Calculated properties

## SnZnPSb (No. 9)
B1WC results
calculated band gap E$_{g}$: 1.06 eV

## AuNa$_{2}$TeI$_{6}$ (No. 1)
HSE results
calculated band gap E$_{g}$: 0.57 eV

## ScY$_{3}$O (No. 221)
r²SCAN results
calculated band gap E$_{g}$: 0.00 eV

## Ag$_{2}$PdMg$_{4}$ (No. 166)
LDA (VWN) results
calculated band gap E$_{g}$: 0.00 eV

## Al$_{4}$ZnNi(110) surface (No. 141), 4.1 Å film
HSE results
calculated band gap E$_{g}$: 0.00 eV

## Mg2ZrIr3 (Cmmm)
r²SCAN results
calculated band gap E$_{g}$: 0.00 eV

## Bi$_{2}$Pd$_{4}$Ca (No. 136)
WC results
calculated band gap E$_{g}$: 0.00 eV

## Sr2HfNiO6 (P4/mmm, No. 123), -2.25% (110) biaxial strain
HSE results
calculated band gap E$_{g}$: 0.00 eV